Calculated properties

Q: What does rVV10 give for Rh2VSn (I4/mmm, tetragonal)?
A: The magnetic moment is 1.23 μB/formula unit.

Q: What does r2SCAN give for V5ReSi2 (P-4m2)?
A: The net magnetic moment is 0.00 μB/formula unit.

Q: What does HSE06 give for In2SiO5 (C2/c, monoclinic)?
A: The total magnetic moment is 0.00 μB per formula unit.

Q: What does r2SCAN give for CuNiO(PO4) (C2/m, monoclinic)?
A: The total spin moment per formula unit is 0.00 μB.

Q: What does PBE give for La2Cu2In (P4/mbm, tetragonal)?
A: The net magnetic moment is 0.00 μB per formula unit.

Task: estimate the r2SCAN result for MoNiSi (Pnma, orthorhombic).
Answer: net moment per formula unit 0.00 μB

Task: estimate the r2SCAN result for CsTe3I (P2, monoclinic).
Answer: magnetic moment per formula unit 0.00 μB

Task: estimate the r2SCAN result for SrHfZr2N4 (R3m, rhombohedral).
Answer: net magnetic moment 0.00 μB per formula unit

Task: estimate the r2SCAN+rVV10 result for Cr2UO6 (P-31m, trigonal).
Answer: net moment 0.00 μB/formula unit

Task: estimate the HSE06 result for MnCoNiMg (F-43m, cubic).
Answer: total spin moment per formula unit 6.01 μB

Q: What does revPBE give for PtTiSi (F-43m, cubic)?
A: The magnetic moment is 0.09 μB/formula unit.

Q: What does r2SCAN give for AgCdAlTe3 (Cc)?
A: The magnetic moment per formula unit is 0.00 μB.

Q: What does r2SCAN+rVV10 give for Rb2MgHgCdTe4 (I222, orthorhombic)?
A: The total spin moment per formula unit is 0.00 μB.

Q: What does HSE06 give for TaTi2O6 (P312) (remark: another spin order may be lower)?
A: The magnetic moment per formula unit is 1.00 μB.

Task: estimate the r2SCAN result for Na2B2O3(OH)2 (C2).
Answer: total magnetic moment 0.00 μB per formula unit

Q: What does vdW-DF-cx+U give for Mg2VO3 (C2/m)?
A: The net moment is 0.00 μB/formula unit.

Task: estimate the r2SCAN result for CsK2Yb(PO4)2 (P-3m1, trigonal).
Answer: total spin moment 1.00 μB per formula unit

Q: What does r2SCAN give for PuTiO5 (C2/m, monoclinic)?
A: The net magnetic moment is 0.00 μB/formula unit.

Task: estimate the PBEsol result for Fe2Co3Pt (Cmmm, orthorhombic) (remark: another spin order may be lower).
Answer: magnetic moment 10.84 μB/formula unit

Task: estimate the r2SCAN+rVV10 result for BaGa2Te2Se2 (Cccm, orthorhombic).
Answer: total magnetic moment 0.00 μB/formula unit

Task: estimate the r2SCAN result for YScHg (P21/m, monoclinic).
Answer: net magnetic moment 0.1 μB per formula unit

Q: What does r2SCAN give for Ca4Bi2Se2S5 (R-3m, rhombohedral)?
A: The total spin moment per formula unit is 0.00 μB.

Q: What does r2SCAN give for CaCuMg14O16 (Pmmm, orthorhombic)?
A: The magnetic moment is 0.00 μB per formula unit.

Q: What does r2SCAN give for SrMn2C2 (I4/mmm, tetragonal)?
A: The magnetic moment is 0.00 μB/formula unit.